Formula & Symmetry & System & Method & Result \\
\hline
tetragonal NiK$_{2}$Br$_{2}$Cl$_{4}$ & I4/mmm & - & r2SCAN+U+rVV10 & closest Ni–Cl contact distance 2.23 Å; closest Ni–Br contact distance 2.39 Å; closest K–Cl contact distance 3.41 Å \\
cubic Cr-Rh compound CrRh$_{3}$ & Pm-3m & - & r2SCAN & atomic volume 14 Å^3/atom \\
C7H7IN2O & P-1 & at 2 GPa & HSE06+D3 & theoretical VBM–CBM gap 4.6 eV \\
NbPtSi & Pnma & (001) surface, 7.4 Å film & HSE06 & theoretical VBM–CBM gap 0.0 eV \\
rhombohedral Hf$_{3}$N$_{2}$ (hafnium nitride) & R3m & - & r2SCAN & width of the hyperbolic frequency range 0.00 eV; average imaginary part of the interband relative permittivity (800–2500 nm) 34 \\
trigonal Ge$_{3}$Si$_{2}$C & P3m1 & - & PBEsol & lowest zone-centre optic mode frequency (negative when imaginary) 68.55 cm-1 \\
monoclinic ZnBeTe$_{2}$ (zinc beryllium telluride) & Cm & - & r2SCAN+rVV10 & convex hull distance ΔE$_{hull}$ 12 meV atom⁻¹; cohesive energy per atom 3.13 eV atom⁻¹; density 5.45 g/cm^3; formation energy with SOC -0.475 eV atom⁻¹ \\
P-4m2 InGaP2(100) [zincblende (110)] on Ima2 Ba2In2O5(100) & - & - & r2SCAN+rVV10 & minimum interfacial distance 2.06 Å; interfacial dipole energy 0.66 eV \\